We ran r2SCAN+rVV10 on monoclinic InV3O9 in C2/c, No. 15 and found that its cell volume (52 atoms) is 845.5 Å³. We ran PBEsol on Sc2AgAuSn2S8 in Imm2 and found that its cell volume (28 atoms) is 602.6 Å³ and its volume per atom is 21.52 Å³. We ran PBEsol on rhombohedral ordered Mg0.5Zn0.5S0.5Se0.5 in R3m, No. 160 and found that its cell volume (hexagonal axes) is 220.6 Å³, its number of atoms in the cell is 12 and its volume per atom is 18.38 Å³. When CsTa(AsO4)2 in C2/m is calculated with r2SCAN, the cell volume (24 atoms) is 431.0 Å³. We ran GAM on orthorhombic W3Ti in Pmm2, No. 25 and found that its cell volume (8 atoms) is 129.2 Å³. We ran r2SCAN on cubic YCrF6 in Fm-3m, No. 225 and found that its cell volume is 540.8 Å³ and its number of formula units Z is 4. We ran r2SCAN on Sc2Mg3Ag3 in P4/mmm and found that its cell volume is 159.0 Å³ and its number of atoms in the cell is 8. When Sc4Pt3AuHg4 in P4mm is calculated with r2SCAN, the cell volume is 224.9 Å³, the number of formula units Z is 1 and the volume per atom is 18.74 Å³. We ran revTPSS on orthorhombic Ca2PdPtN2 in Pmmm, No. 47 and found that its cell volume is 100.0 Å³ and its number of formula units Z is 1. When trigonal Lu2In3Ga3N8 in P3m1, No. 156 is calculated with PBEsol, the cell volume is 226.3 Å³, the number of formula units Z is 1 and the volume per atom is 14.14 Å³. When monoclinic NbVPd4 in C2/m, No. 12 is calculated with r2SCAN, the cell volume is 181.0 Å³, the number of formula units Z is 2 and the volume per atom is 15.08 Å³. When orthorhombic Y2Se3 (diyttrium triselenide) in Cmmm, No. 65 is calculated with r2SCAN+rVV10, the cell volume is 562.4 Å³ and the number of atoms in the cell is 20. When tetragonal In2NAs in P-4m2, No. 115 is calculated with r2SCAN+D3(BJ), the cell volume (4 atoms) is 84.36 Å³. When K2TiSe2S in C2/c is calculated with r2SCAN+rVV10, the cell volume (24 atoms) is 681.8 Å³. When orthorhombic Cd3HgSe4 in Pmm2, No. 25 is calculated with r2SCAN, the cell volume is 232.8 Å³ and the number of formula units Z is 1. When rhombohedral InAl in R-3m, No. 166 is calculated with PET-OMat-S (machine-learned potential) (remark: doubtful: it relaxed to a cell whose proportions differ from the given one's by over 8%), the cell volume (hexagonal axes) is 132.8 Å³, the number of formula units Z is 3 and the volume per atom is 22.13 Å³. When tetragonal ordered Hg0.5Cd0.5F2 in I4_1/amd, No. 141 is calculated with HSE06, the cell volume is 331.4 Å³ and the number of atoms in the cell is 24. We ran r2SCAN-L on Ta2Hf5 in I4/mmm and found that its cell volume (14 atoms) is 297.5 Å³. We ran PW91 on tetragonal rutile tin(IV) oxide and found that its cell volume is 77.90 Å³, its number of formula units Z is 2 and its volume per atom is 12.98 Å³. When tetragonal MoPt2Cu in P4/mmm, No. 123 is calculated with PET-OMat-S (machine-learned potential), the cell volume is 58.31 Å³ and the number of atoms in the cell is 4. When Ti2Pt in C2/m is calculated with r2SCAN+SOC, the cell volume (6 atoms) is 94.95 Å³. When cubic LiBe4Al in F-43m, No. 216 is calculated with r2SCAN, the cell volume is 238.3 Å³ and the number of atoms in the cell is 24. We ran PET-OMAD-S+D3(BJ) (machine-learned potential) on downeyite (selenious anhydride) and found that its cell volume (24 atoms) is 335.0 Å³. When monoclinic Cu2Pd5 in C2/m, No. 12 is calculated with PBEsol, the cell volume (14 atoms) is 192.1 Å³. We ran r2SCAN+U on Cr2UO6 in P-31m and found that its cell volume (9 atoms) is 100.4 Å³ and its volume per atom is 11.15 Å³. We ran rSCAN on wurtzite indium mononitride and found that its cell volume is 62.31 Å³, its number of atoms in the cell is 4 and its volume per atom is 15.58 Å³. When hexagonal Ba3TiTc2O9 in P6_3/mmc, No. 194 is calculated with r2SCAN, the cell volume (Z = 2) is 402.0 Å³. When rhombohedral Ge2TeSe in R-3m, No. 166 is calculated with r2SCAN, the cell volume (hexagonal axes) is 292.6 Å³, the number of formula units Z is 3 and the volume per atom is 24.38 Å³. We ran PBE on Lu2RhCoC2 in Pmmm and found that its cell volume (Z = 1) is 89.87 Å³. We ran OFR2 on rock-salt zinc telluride in Fm-3m, No. 225 and found that its cell volume (8 atoms) is 181.8 Å³. When orthorhombic SnS (stannous sulfide) in Pnma, No. 62 is calculated with PET-OMat-S (machine-learned potential), the cell volume (Z = 4) is 205.3 Å³. We ran LDA on CdI2-type hafnium(IV) sulfide and found that its cell volume (Z = 1) is 62.04 Å³.